We ran r2SCAN+rVV10 on Ra(OH)At·4H2O (space group P-1, no. 2) and found that its exfoliation energy is 29.4 meV/Å², its exfoliation energy is 46 meV/atom and its exfoliation energy without relaxing the layer is 50.1 meV/Å².

We ran r2SCAN+rVV10 on YPSe2S2 (space group P-1, no. 2) and found that its exfoliation energy is 13.5 meV/Å², its exfoliation energy is 50 meV/atom, its layer ionisation energy is 6.47 eV and its layer electron affinity is 4.46 eV.

We ran r2SCAN+rVV10 on BaC2O2N4·3H2O (space group P21/c, no. 14) and found that its exfoliation energy is 33.9 meV/Å².

We ran r2SCAN+D4 on AsS (space group Pbcn, no. 60) and found that its exfoliation energy is 23.9 meV/Å² and its exfoliation energy without the dispersion term is 10.76 meV/Å².

We ran r2SCAN+rVV10 on Ga2Se5 (space group C2/m, no. 12) and found that its exfoliation energy is 17.9 meV/Å² and its exfoliation energy without the dispersion term is 5.4 meV/Å².

When BaCaIrGa (space group R3m, no. 160) is calculated with r2SCAN+rVV10, the exfoliation energy is 37.2 meV/Å², the exfoliation energy is 150 meV/atom, the layer step in vacuum level is 0.17 eV, the layer thickness between outermost nuclei is 3.84 Å and the layer strain when freed is 1.1 %.

We ran r2SCAN+rVV10 on C6H4CuN6O4 (space group C2/m) and found that its exfoliation energy is 22.0 meV/Å², its exfoliation energy is 29 meV/atom, its layer ionisation energy is 7.91 eV and its layer electron affinity is 6.10 eV.

We ran r2SCAN+rVV10 on UP2O6F2 (space group P-3m1, no. 164) and found that its exfoliation energy is 18.9 meV/Å², its exfoliation energy is 50 meV/atom, its layer ionisation energy is 5.57 eV and its layer electron affinity is 4.42 eV.

When La4Ir2Se (space group R-3m, no. 166) is calculated with r2SCAN+rVV10, the exfoliation energy is 50.2 meV/Å², the exfoliation energy is 110 meV/atom, the exfoliation energy from a better stacking is 51.4 meV/Å², the layer states at Fermi level is 0.51 per eV per atom and the layer work function is 2.62 eV.

When BiCu3O2(SeO3)2I (space group Pmmn, no. 59) is calculated with r2SCAN+rVV10, the exfoliation energy is 40.6 meV/Å², the exfoliation energy is 84 meV/atom and the layer ionisation energy is 4.97 eV.

When C17H11LaO11 (space group P-1, no. 2) is calculated with r2SCAN+rVV10, the exfoliation energy is 22.9 meV/Å², the exfoliation energy is 36 meV/atom, the exfoliation energy without relaxing the layer is 30.9 meV/Å² and the layer ionisation energy is 5.94 eV.

We ran r2SCAN+rVV10 on MnS2 (space group R-3m) and found that its exfoliation energy is 19.2 meV/Å², its exfoliation energy is 63 meV/atom, its exfoliation energy from a better stacking is 19.5 meV/Å² and its layer ionisation energy is 5.99 eV.

When CaNpBr6 (space group C2/m, no. 12) is calculated with r2SCAN+rVV10, the exfoliation energy is 11.8 meV/Å², the exfoliation energy is 69 meV/atom, the layer ionisation energy is 7.26 eV and the layer electron affinity is 5.60 eV.

We ran r2SCAN+rVV10 on TiTaS4 (space group C2/m) and found that its exfoliation energy is 22.3 meV/Å², its exfoliation energy is 74 meV/atom, its layer states at Fermi level is 0.36 per eV per atom, its layer work function is 5.44 eV and its layer thickness between outermost nuclei is 2.97 Å.

We ran r2SCAN+rVV10 on PtGeS4 (space group P2/m, no. 10) and found that its exfoliation energy is 19.4 meV/Å², its exfoliation energy is 67 meV/atom and its exfoliation energy from a better stacking is 19.7 meV/Å².

We ran r2SCAN+rVV10 on CaIn2Se4 (space group R-3m, no. 166) and found that its exfoliation energy is 15.6 meV/Å² and its exfoliation energy without the dispersion term is 3.87 meV/Å².

When Nb3Te4Se2 (space group C2/m) is calculated with r2SCAN+rVV10, the exfoliation energy is 27.1 meV/Å².

We ran r2SCAN+rVV10 on 1T-CrSe2 and found that its exfoliation energy is 29.6 meV/Å² and its exfoliation energy without the dispersion term is 11.88 meV/Å².

When UNI (space group P4/nmm, no. 129) is calculated with r2SCAN+rVV10, the exfoliation energy is 18.5 meV/Å², the exfoliation energy is 47 meV/atom, the layer states at Fermi level is 0.49 per eV per atom and the layer work function is 4.45 eV.

When AlCl3 (space group C2/m, no. 12) is calculated with r2SCAN+rVV10, the exfoliation energy is 12.1 meV/Å², the exfoliation energy is 46 meV/atom, the layer ionisation energy is 8.28 eV, the layer electron affinity is 1.99 eV and the layer thickness between outermost nuclei is 2.65 Å.

We ran r2SCAN+rVV10 on AsO2 (space group Pnma, no. 62) and found that its exfoliation energy is 18.8 meV/Å².

We ran r2SCAN+rVV10 on In2Se3 (space group C2/m, no. 12) and found that its exfoliation energy is 20.0 meV/Å², its exfoliation energy is 54 meV/atom, its layer ionisation energy is 6.45 eV and its layer electron affinity is 5.21 eV.

We ran r2SCAN+rVV10 on Mn2CrSe6 (space group C2/m, no. 12) and found that its exfoliation energy is 20.4 meV/Å², its exfoliation energy is 73 meV/atom, its exfoliation energy from a better stacking is 22.6 meV/Å², its layer states at Fermi level is 0.20 per eV per atom and its layer work function is 5.77 eV.

When Mn5(TeO3)4Cl2 (space group P21/c, no. 14) is calculated with r2SCAN+U+rVV10, the exfoliation energy is 35.9 meV/Å², the exfoliation energy is 68 meV/atom and the exfoliation energy without relaxing the layer is 46.0 meV/Å².